Calculated properties

Task: estimate the hybrid DFT (HSE06) result for tetragonal Zr4Ti4ZnAg3 [I4mm, No. 107].
Answer: conventional cell volume 455.4 Å³, number of formula units Z 2 and volume per atom 18.98 Å³